DFT results

r2SCANh gives ErBiW₂O₉ (Pnma) (based on the r2SCAN crystal structure) (remark: 4f levels left out) a calculated Eg of 4.03 eV.
r2SCAN meta-GGA predicts that Cu₃Zn₄ (P6₃/m) has a calculated Eg of 0.00 eV.